DFT results

Ti5Ta2Co2Zn (P4/mbm) by r²SCAN -> convex hull distance ΔE_hull 102 meV per atom, E_coh per atom 5.15 eV/atom, density of states at the Fermi energy 0.70 per eV per atom, unenhanced Sommerfeld coefficient γ 16.6 mJ/(mol K²), density ρ 8.34 g/cc, formation energy E_f calculated with spin–orbit coupling (SOC) -0.123 eV/atom
hexagonal Zr₆Ge₂Si (P6̄2m) by r²SCAN -> convex hull distance ΔE_hull 20 meV per atom, E_coh per atom 5.97 eV/atom, density of states at the Fermi energy 0.48 per eV per atom, unenhanced Sommerfeld coefficient γ 10.17 mJ/(mol K²), density ρ 6.60 g/cc
orthorhombic Nb₆Mo₅Ir (Immm) by r²SCAN -> convex hull distance ΔE_hull 0.0 meV per atom, E_coh per atom 6.40 eV/atom, density of states at the Fermi energy 0.53 per eV per atom, unenhanced Sommerfeld coefficient γ 15.0 mJ/(mol K²), density ρ 10.27 g/cc, formation energy E_f calculated with spin–orbit coupling (SOC) -0.247 eV/atom
trigonal Y₃SeS₂ (P3̄m1) by r²SCAN -> convex hull distance ΔE_hull 13 meV per atom, E_coh per atom 5.64 eV/atom, density of states at the Fermi energy 0.48 per eV per atom, unenhanced Sommerfeld coefficient γ 6.72 mJ/(mol K²), density ρ 5.15 g/cc
ZrRuPtIn (I-4m2) by r²SCAN -> convex hull distance ΔE_hull 29 meV per atom, E_coh per atom 5.72 eV/atom, density of states at the Fermi energy 0.25 per eV per atom, unenhanced Sommerfeld coefficient γ 2.40 mJ/(mol K²), density ρ 12.09 g/cc, formation energy E_f calculated with spin–orbit coupling (SOC) -0.696 eV/atom
tetragonal Ti₂CrB₂ (P4/mbm) by r²SCAN -> convex hull distance ΔE_hull 42 meV per atom, E_coh per atom 5.72 eV/atom, density of states at the Fermi energy 0.41 per eV per atom, unenhanced Sommerfeld coefficient γ 4.85 mJ/(mol K²), density ρ 5.23 g/cc
tetragonal HfTiPd (I4mm) by r²SCAN -> convex hull distance ΔE_hull 18 meV per atom, E_coh per atom 5.51 eV/atom, density of states at the Fermi energy 0.58 per eV per atom, unenhanced Sommerfeld coefficient γ 4.11 mJ/(mol K²), density ρ 10.46 g/cc, formation energy E_f calculated with spin–orbit coupling (SOC) -0.467 eV/atom
tetragonal Ca₂RhAu (P4/mmm) by r²SCAN -> convex hull distance ΔE_hull 80 meV per atom, E_coh per atom 3.81 eV/atom, density of states at the Fermi energy 0.26 per eV per atom, unenhanced Sommerfeld coefficient γ 2.44 mJ/(mol K²), density ρ 7.34 g/cc, formation energy E_f calculated with spin–orbit coupling (SOC) -0.550 eV/atom
cubic ScTiZn₂ (Fm3̄m) by r²SCAN -> convex hull distance ΔE_hull 39 meV per atom, E_coh per atom 3.21 eV/atom, density of states at the Fermi energy 0.46 per eV per atom, unenhanced Sommerfeld coefficient γ 4.36 mJ/(mol K²), density ρ 5.46 g/cc
Ag2Au2Ge (C2/m) by r²SCAN -> convex hull distance ΔE_hull 128 meV per atom, E_coh per atom 3.23 eV/atom, density of states at the Fermi energy 0.26 per eV per atom, unenhanced Sommerfeld coefficient γ 3.10 mJ/(mol K²), density ρ 12.79 g/cc, formation energy E_f calculated with spin–orbit coupling (SOC) 0.065 eV/atom
orthorhombic Sr₆BiSe₄ (Cmcm) by r²SCAN+rVV10 -> convex hull distance ΔE_hull 44 meV per atom, E_coh per atom 4.23 eV/atom, density of states at the Fermi energy 0.03 per eV per atom, unenhanced Sommerfeld coefficient γ 0.7 mJ/(mol K²), density ρ 4.76 g/cc, formation energy E_f calculated with spin–orbit coupling (SOC) -1.952 eV/atom
dhcp Co (P6₃/mmc) by r²SCAN -> convex hull distance ΔE_hull 23 meV per atom, E_coh per atom 4.71 eV/atom, density of states at the Fermi energy 0.63 per eV per atom, unenhanced Sommerfeld coefficient γ 1.49 mJ/(mol K²), density ρ 9.16 g/cc [experiment: Co (hcp, P63/mmc): cohesive energy = 4.39 eV per atom; Co (hexagonal, P63/mmc): Sommerfeld coefficient = 5.02 mJ/(mol K²) (low temperature); Co (α, hcp, P63/mmc): density = 8.9 g/cm³ (293 K)]
tetragonal Ca₂YPt₇P₃ (I4̄m2) by r²SCAN -> convex hull distance ΔE_hull 0.0 meV per atom, E_coh per atom 5.62 eV/atom, density of states at the Fermi energy 0.31 per eV per atom, unenhanced Sommerfeld coefficient γ 9.5 mJ/(mol K²), density ρ 11.86 g/cc, formation energy E_f calculated with spin–orbit coupling (SOC) -1.103 eV/atom
tetragonal Nb₂VSn (P4₂/mmc) by r²SCAN -> convex hull distance ΔE_hull 44 meV per atom, E_coh per atom 5.36 eV/atom, density of states at the Fermi energy 1.31 per eV per atom, unenhanced Sommerfeld coefficient γ 12.36 mJ/(mol K²), density ρ 8.27 g/cc, formation energy E_f calculated with spin–orbit coupling (SOC) -0.156 eV/atom
hexagonal SrNiCuSi (P6̄m2) by r²SCAN -> convex hull distance ΔE_hull 7 meV per atom, E_coh per atom 4.16 eV/atom, density of states at the Fermi energy 0.45 per eV per atom, unenhanced Sommerfeld coefficient γ 4.28 mJ/(mol K²), density ρ 5.23 g/cc
HfTi3Ta (P-1) by r²SCAN -> convex hull distance ΔE_hull 88 meV per atom, E_coh per atom 5.60 eV/atom, density of states at the Fermi energy 1.01 per eV per atom, unenhanced Sommerfeld coefficient γ 11.85 mJ/(mol K²), density ρ 8.99 g/cc, formation energy E_f calculated with spin–orbit coupling (SOC) 0.071 eV/atom